beta-Si3N4 (space group P63/m), B on Si's site next to C on N's site by DFT-r2SCAN => binding energy (positive if they attract) (B_Si(0) + C_N(+1) → B_Si–C_N(+1)) 1.14 eV, binding energy (positive if they attract) (B_Si(-1) + C_N(+1) → B_Si–C_N(0)) 0.92 eV, binding energy (positive if they attract) (B_Si(-1) + C_N(0) → B_Si–C_N(-1)) 0.30 eV, binding energy (positive if they attract) (B_Si(-1) + C_N(-1) → B_Si–C_N(-2)) -0.75 eV